Computed values

- YSiTe3 in P-31m, no. 162: r²SCAN+rVV10 constant-volume heat capacity (Cv, 50 K) 54.5 J/(mol K), constant-volume heat capacity (Cv, 100 K) 87.5 J/(mol K), constant-volume heat capacity (Cv, 200 K) 109.5 J/(mol K), constant-volume heat capacity (Cv, 298 K) 117.0 J/(mol K), constant-volume heat capacity (Cv, 600 K) 122.5 J/(mol K), constant-volume heat capacity (Cv, 1000 K) 124.0 J/(mol K)
- CoO2 in C2/m: r²SCAN+U+rVV10 constant-volume heat capacity (Cv, 50 K) 3.9 J/(mol K), constant-volume heat capacity (Cv, 100 K) 12.3 J/(mol K), constant-volume heat capacity (Cv, 200 K) 34.2 J/(mol K), constant-volume heat capacity (Cv, 298 K) 50.1 J/(mol K), constant-volume heat capacity (Cv, 600 K) 67.2 J/(mol K), constant-volume heat capacity (Cv, 1000 K) 72.0 J/(mol K)
- Sr2Sn in Pnma: DFT (r2SCAN) constant-volume heat capacity (Cv, 50 K) 43.8 J/(mol K), constant-volume heat capacity (Cv, 100 K) 64.2 J/(mol K), constant-volume heat capacity (Cv, 200 K) 72.0 J/(mol K), constant-volume heat capacity (Cv, 298 K) 73.5 J/(mol K), constant-volume heat capacity (Cv, 600 K) 74.4 J/(mol K), constant-volume heat capacity (Cv, 1000 K) 74.7 J/(mol K)
- CuInTeS in I2_12_12_1, no. 24: r²SCAN+rVV10 constant-volume heat capacity (Cv, 50 K) 38.8 J/(mol K), constant-volume heat capacity (Cv, 100 K) 68.0 J/(mol K), constant-volume heat capacity (Cv, 200 K) 88.8 J/(mol K), constant-volume heat capacity (Cv, 298 K) 94.4 J/(mol K), constant-volume heat capacity (Cv, 600 K) 98.4 J/(mol K), constant-volume heat capacity (Cv, 1000 K) 99.2 J/(mol K)
- YPt2B in P6_222, no. 180: DFT (r2SCAN) constant-volume heat capacity (Cv, 50 K) 34.0 J/(mol K), constant-volume heat capacity (Cv, 100 K) 60.0 J/(mol K), constant-volume heat capacity (Cv, 200 K) 78.4 J/(mol K), constant-volume heat capacity (Cv, 298 K) 86.8 J/(mol K), constant-volume heat capacity (Cv, 600 K) 95.6 J/(mol K), constant-volume heat capacity (Cv, 1000 K) 98.4 J/(mol K)
- CaZr(BO3)2 in R-3, no. 148: DFT (r2SCAN) constant-volume heat capacity (Cv, 50 K) 19 J/(mol K), constant-volume heat capacity (Cv, 100 K) 63 J/(mol K), constant-volume heat capacity (Cv, 200 K) 124 J/(mol K), constant-volume heat capacity (Cv, 298 K) 160 J/(mol K), constant-volume heat capacity (Cv, 600 K) 212 J/(mol K), constant-volume heat capacity (Cv, 1000 K) 234 J/(mol K)
- CrMo2Se4S2 in Pc: r²SCAN+rVV10 constant-volume heat capacity (Cv, 50 K) 36.9 J/(mol K), constant-volume heat capacity (Cv, 100 K) 108.0 J/(mol K), constant-volume heat capacity (Cv, 200 K) 179.1 J/(mol K), constant-volume heat capacity (Cv, 298 K) 201.6 J/(mol K), constant-volume heat capacity (Cv, 600 K) 218.7 J/(mol K), constant-volume heat capacity (Cv, 1000 K) 222.3 J/(mol K)
- YFeW2O8 in P-1, no. 2: r²SCAN+U constant-volume heat capacity (Cv, 50 K) 38 J/(mol K), constant-volume heat capacity (Cv, 100 K) 98 J/(mol K), constant-volume heat capacity (Cv, 200 K) 181 J/(mol K), constant-volume heat capacity (Cv, 298 K) 227 J/(mol K), constant-volume heat capacity (Cv, 600 K) 276 J/(mol K), constant-volume heat capacity (Cv, 1000 K) 290 J/(mol K)
- Ti(CO3)2 in P2_1/c, no. 14: DFT (r2SCAN) constant-volume heat capacity (Cv, 50 K) 22.5 J/(mol K), constant-volume heat capacity (Cv, 100 K) 55.8 J/(mol K), constant-volume heat capacity (Cv, 200 K) 102.6 J/(mol K), constant-volume heat capacity (Cv, 298 K) 131.4 J/(mol K), constant-volume heat capacity (Cv, 600 K) 181.8 J/(mol K), constant-volume heat capacity (Cv, 1000 K) 205.2 J/(mol K)
- KSnAsS5 in Pbam, no. 55: r²SCAN+rVV10 constant-volume heat capacity (Cv, 50 K) 59.2 J/(mol K), constant-volume heat capacity (Cv, 100 K) 112.8 J/(mol K), constant-volume heat capacity (Cv, 200 K) 164.0 J/(mol K), constant-volume heat capacity (Cv, 298 K) 181.6 J/(mol K), constant-volume heat capacity (Cv, 600 K) 194.4 J/(mol K), constant-volume heat capacity (Cv, 1000 K) 197.6 J/(mol K)
- o'-P2O5 in Pnma, no. 62: r²SCAN+rVV10 constant-volume heat capacity (Cv, 50 K) 11.9 J/(mol K), constant-volume heat capacity (Cv, 100 K) 37.1 J/(mol K), constant-volume heat capacity (Cv, 200 K) 77.0 J/(mol K), constant-volume heat capacity (Cv, 298 K) 102.9 J/(mol K), constant-volume heat capacity (Cv, 600 K) 144.2 J/(mol K), constant-volume heat capacity (Cv, 1000 K) 161.7 J/(mol K); vs measured: P4O10 (hexagonal (H form), R3c): heat capacity 50.6 cal/(mol K) (298.15 K)
- Sc3GeN in P4/mbm, no. 127: DFT (r2SCAN) constant-volume heat capacity (Cv, 50 K) 21.5 J/(mol K), constant-volume heat capacity (Cv, 100 K) 57.0 J/(mol K), constant-volume heat capacity (Cv, 200 K) 94.0 J/(mol K), constant-volume heat capacity (Cv, 298 K) 108.5 J/(mol K), constant-volume heat capacity (Cv, 600 K) 120.0 J/(mol K), constant-volume heat capacity (Cv, 1000 K) 123.0 J/(mol K)
- Gd2CF2 in P-3m1, no. 164: DFT (r2SCAN) constant-volume heat capacity (Cv, 50 K) 24.5 J/(mol K), constant-volume heat capacity (Cv, 100 K) 59.0 J/(mol K), constant-volume heat capacity (Cv, 200 K) 95.5 J/(mol K), constant-volume heat capacity (Cv, 298 K) 109.5 J/(mol K), constant-volume heat capacity (Cv, 600 K) 120.5 J/(mol K), constant-volume heat capacity (Cv, 1000 K) 123.0 J/(mol K)
- Mg2Sc3CrS8 in R-3m, no. 166: DFT (r2SCAN) constant-volume heat capacity (Cv, 50 K) 49 J/(mol K), constant-volume heat capacity (Cv, 100 K) 155 J/(mol K), constant-volume heat capacity (Cv, 200 K) 272 J/(mol K), constant-volume heat capacity (Cv, 298 K) 309 J/(mol K), constant-volume heat capacity (Cv, 600 K) 339 J/(mol K), constant-volume heat capacity (Cv, 1000 K) 346 J/(mol K)
- Cu2CoCrO4 in P-3m1, no. 164: r²SCAN+U constant-volume heat capacity (Cv, 50 K) 22.4 J/(mol K), constant-volume heat capacity (Cv, 100 K) 54.4 J/(mol K), constant-volume heat capacity (Cv, 200 K) 109.6 J/(mol K), constant-volume heat capacity (Cv, 298 K) 144.0 J/(mol K), constant-volume heat capacity (Cv, 600 K) 182.4 J/(mol K), constant-volume heat capacity (Cv, 1000 K) 192.8 J/(mol K)
- WMoTeSeS2 in P3m1, no. 156: r²SCAN+rVV10 constant-volume heat capacity (Cv, 50 K) 28.2 J/(mol K), constant-volume heat capacity (Cv, 100 K) 72.0 J/(mol K), constant-volume heat capacity (Cv, 200 K) 118.2 J/(mol K), constant-volume heat capacity (Cv, 298 K) 133.8 J/(mol K), constant-volume heat capacity (Cv, 600 K) 145.2 J/(mol K), constant-volume heat capacity (Cv, 1000 K) 148.2 J/(mol K)
- Cd3ZnO4 in Pmn2_1, no. 31: DFT (r2SCAN) constant-volume heat capacity (Cv, 50 K) 50.4 J/(mol K), constant-volume heat capacity (Cv, 100 K) 88.0 J/(mol K), constant-volume heat capacity (Cv, 200 K) 141.6 J/(mol K), constant-volume heat capacity (Cv, 298 K) 167.2 J/(mol K), constant-volume heat capacity (Cv, 600 K) 190.4 J/(mol K), constant-volume heat capacity (Cv, 1000 K) 196.0 J/(mol K)
- BaIrF6 in R-3: DFT (r2SCAN) constant-volume heat capacity (Cv, 50 K) 45.6 J/(mol K), constant-volume heat capacity (Cv, 100 K) 94.4 J/(mol K), constant-volume heat capacity (Cv, 200 K) 144.8 J/(mol K), constant-volume heat capacity (Cv, 298 K) 168.0 J/(mol K), constant-volume heat capacity (Cv, 600 K) 190.4 J/(mol K), constant-volume heat capacity (Cv, 1000 K) 196.0 J/(mol K)
- Cd4BeTe5 in I-4, no. 82: r²SCAN+rVV10 constant-volume heat capacity (Cv, 50 K) 119 J/(mol K), constant-volume heat capacity (Cv, 100 K) 186 J/(mol K), constant-volume heat capacity (Cv, 200 K) 225 J/(mol K), constant-volume heat capacity (Cv, 298 K) 237 J/(mol K), constant-volume heat capacity (Cv, 600 K) 246 J/(mol K), constant-volume heat capacity (Cv, 1000 K) 248 J/(mol K)
- Cs2Au2SnS4 in Fddd, no. 70: r²SCAN+rVV10 constant-volume heat capacity (Cv, 50 K) 108.0 J/(mol K), constant-volume heat capacity (Cv, 100 K) 153.9 J/(mol K), constant-volume heat capacity (Cv, 200 K) 195.3 J/(mol K), constant-volume heat capacity (Cv, 298 K) 209.7 J/(mol K), constant-volume heat capacity (Cv, 600 K) 220.5 J/(mol K), constant-volume heat capacity (Cv, 1000 K) 223.2 J/(mol K)
- AgPSe3 in C2/m: r²SCAN+rVV10 constant-volume heat capacity (Cv, 50 K) 54.0 J/(mol K), constant-volume heat capacity (Cv, 100 K) 84.0 J/(mol K), constant-volume heat capacity (Cv, 200 K) 107.0 J/(mol K), constant-volume heat capacity (Cv, 298 K) 115.5 J/(mol K), constant-volume heat capacity (Cv, 600 K) 122.0 J/(mol K), constant-volume heat capacity (Cv, 1000 K) 124.0 J/(mol K)
- Ca2OsO6 in P42/mnm: DFT (r2SCAN) constant-volume heat capacity (Cv, 50 K) 29.7 J/(mol K), constant-volume heat capacity (Cv, 100 K) 73.8 J/(mol K), constant-volume heat capacity (Cv, 200 K) 135.9 J/(mol K), constant-volume heat capacity (Cv, 298 K) 170.1 J/(mol K), constant-volume heat capacity (Cv, 600 K) 207.0 J/(mol K), constant-volume heat capacity (Cv, 1000 K) 217.8 J/(mol K)
- MgCdS2 in I41/amd: DFT (r2SCAN) constant-volume heat capacity (Cv, 50 K) 25.2 J/(mol K), constant-volume heat capacity (Cv, 100 K) 59.2 J/(mol K), constant-volume heat capacity (Cv, 200 K) 85.6 J/(mol K), constant-volume heat capacity (Cv, 298 K) 92.8 J/(mol K), constant-volume heat capacity (Cv, 600 K) 98.0 J/(mol K), constant-volume heat capacity (Cv, 1000 K) 99.2 J/(mol K)
- BaLaCuS3 in Pnma, no. 62: r²SCAN+rVV10 constant-volume heat capacity (Cv, 50 K) 48.0 J/(mol K), constant-volume heat capacity (Cv, 100 K) 95.4 J/(mol K), constant-volume heat capacity (Cv, 200 K) 130.8 J/(mol K), constant-volume heat capacity (Cv, 298 K) 140.4 J/(mol K), constant-volume heat capacity (Cv, 600 K) 147.6 J/(mol K), constant-volume heat capacity (Cv, 1000 K) 148.8 J/(mol K)